Simulation summary

| Formula | Space group | Theory | Result |
|---|---|---|---|
| intermetallic La₂Rh₄Ga₃ | #64 | r²SCAN | interband ε2 (3 eV) 16; interband ε2 (5 eV) 8.8 |
| Ti3Pd2In2 | R-3m | r²SCAN | interband ε2 (0.5 eV) 46; interband ε2 (0.75 eV) 37; interband ε2 (1 eV) 30; interband ε2 (1.25 eV) 27; interband ε2 (1.5 eV) 24; interband ε2 (2 eV) 20 |
| intermetallic CrRu₃Ga₂ | #123 | r²SCAN | interband ε2 (3 eV) 20; interband ε2 (5 eV) 8.3 |
| intermetallic Li₃Mg₄Cu | #123 | r²SCAN | interband ε2 (3 eV) 5.7; interband ε2 (5 eV) 1.3 |
| intermetallic YPd₃In₂ | #164 | r²SCAN | interband ε2 (0.5 eV) 94; interband ε2 (0.75 eV) 45; interband ε2 (1 eV) 26; interband ε2 (1.25 eV) 20; interband ε2 (1.5 eV) 16; interband ε2 (2 eV) 8.2 |
| iron nickel silicide Fe₅NiSi₂ | #115 | r²SCAN | interband ε2 (3 eV) 12; interband ε2 (5 eV) 7.3 |
| intermetallic Ag₅Au₁₂Al₂ | #71 | r²SCAN | interband ε2 (0.5 eV) 148; interband ε2 (0.75 eV) 64; interband ε2 (1 eV) 32; interband ε2 (1.25 eV) 16; interband ε2 (1.5 eV) 9.5; interband ε2 (2 eV) 4.2 |
| ScPd2Si2 | I4/mmm | r²SCAN | interband ε2 (3 eV) 11; interband ε2 (5 eV) 8.4 |
| PdTeS | C2/m | r²SCAN | interband ε2 (3 eV) 8.1; interband ε2 (5 eV) 5.1 |
| calcium platinum nitride CaPtN | #131 | r²SCAN | interband ε2 (3 eV) 5.1; interband ε2 (5 eV) 3.3 |
| InNb4S8 | F-43m | r²SCAN | interband ε2 (3 eV) 7.6; interband ε2 (5 eV) 7.7 |
| BaAu3As | I4mm | r²SCAN | interband ε2 (3 eV) 13; interband ε2 (5 eV) 5.0 |
| Ba2AuSn | P4/mmm | r²SCAN | interband ε2 (3 eV) 6.2; interband ε2 (5 eV) 5.6 |
| intermetallic CeSn₃ | #221 | r²SCAN | interband ε2 (0.5 eV) 72; interband ε2 (0.75 eV) 45; interband ε2 (1 eV) 43; interband ε2 (1.25 eV) 40; interband ε2 (1.5 eV) 36; interband ε2 (2 eV) 25 |
| scandium molybdenum boride ScMoB₂ | #38 | r²SCAN | interband ε2 (0.5 eV) 21; interband ε2 (0.75 eV) 7.9; interband ε2 (1 eV) 2.8; interband ε2 (1.25 eV) 5.7; interband ε2 (1.5 eV) 12; interband ε2 (2 eV) 17 |
| NiPd3Cu12 | P4/mmm | r²SCAN | interband ε2 (3 eV) 9.3; interband ε2 (5 eV) 5.7 |
| Zr3Ru4Sb | R-3m | r²SCAN | interband ε2 (3 eV) 26; interband ε2 (5 eV) 16 |
| Th2RuPt3Si4 | P-4m2 | r²SCAN | interband ε2 (3 eV) 16; interband ε2 (5 eV) 11 |
| intermetallic Y₆Ag₂Zn | #71 | r²SCAN | interband ε2 (0.5 eV) 69; interband ε2 (0.75 eV) 46; interband ε2 (1 eV) 33; interband ε2 (1.25 eV) 27; interband ε2 (1.5 eV) 25; interband ε2 (2 eV) 16 |
| magnesium zinc tantalum nitride Mg₄ZnTa₃N₈ | #166 | r²SCAN | interband ε2 (0.5 eV) 4.5; interband ε2 (0.75 eV) 1.1; interband ε2 (1 eV) 0.34; interband ε2 (1.25 eV) 0.19; interband ε2 (1.5 eV) 0.72; interband ε2 (2 eV) 1.6 |
| Mg2ZrPd | F-43m | r²SCAN | interband ε2 (3 eV) 11; interband ε2 (5 eV) 12 |
| intermetallic Sr₂MgAg₃Ga₄ | #115 | r²SCAN | interband ε2 (3 eV) 7.4; interband ε2 (5 eV) 4.3 |
| intermetallic LiSr₂Pt₂Al | #72 | r²SCAN | interband ε2 (3 eV) 8.7; interband ε2 (5 eV) 3.8 |
| intermetallic Mg₂RhIn₃ | #194 | r²SCAN | interband ε2 (0.5 eV) 81; interband ε2 (0.75 eV) 39; interband ε2 (1 eV) 27; interband ε2 (1.25 eV) 29; interband ε2 (1.5 eV) 29; interband ε2 (2 eV) 24 |
| intermetallic CaIn₅ | #65 | r²SCAN | interband ε2 (0.5 eV) 102; interband ε2 (0.75 eV) 89; interband ε2 (1 eV) 87; interband ε2 (1.25 eV) 65; interband ε2 (1.5 eV) 45; interband ε2 (2 eV) 21 |
| intermetallic LaHf₅ | #189 | r²SCAN | interband ε2 (0.5 eV) 69; interband ε2 (0.75 eV) 63; interband ε2 (1 eV) 61; interband ε2 (1.25 eV) 42; interband ε2 (1.5 eV) 33; interband ε2 (2 eV) 26 |
| intermetallic YZn₂Sn₂ | #63 | r²SCAN | interband ε2 (0.5 eV) 80; interband ε2 (0.75 eV) 54; interband ε2 (1 eV) 42; interband ε2 (1.25 eV) 43; interband ε2 (1.5 eV) 39; interband ε2 (2 eV) 29 |
| ordered Hf₀.₂₅Zr₀.₇₅C | #221 | r²SCAN | interband ε2 (0.5 eV) 31; interband ε2 (0.75 eV) 32; interband ε2 (1 eV) 25; interband ε2 (1.25 eV) 20; interband ε2 (1.5 eV) 18; interband ε2 (2 eV) 15 |
| tantalum aluminum germanide TaAlGe | #43 | r²SCAN | interband ε2 (3 eV) 14; interband ε2 (5 eV) 19 |
| intermetallic Y₆RuPd₅ | #65 | r²SCAN | interband ε2 (0.5 eV) 52; interband ε2 (0.75 eV) 23; interband ε2 (1 eV) 17; interband ε2 (1.25 eV) 15; interband ε2 (1.5 eV) 14; interband ε2 (2 eV) 10 |
| Ge1 Ni4 P3 Sr2 | #99 | r²SCAN | interband ε2 (0.5 eV) 56; interband ε2 (0.75 eV) 32; interband ε2 (1 eV) 20; interband ε2 (1.25 eV) 14; interband ε2 (1.5 eV) 15; interband ε2 (2 eV) 7.7 |
| LaScIr2Ga2 | P-3m1 | r²SCAN | interband ε2 (3 eV) 11; interband ε2 (5 eV) 6.5 |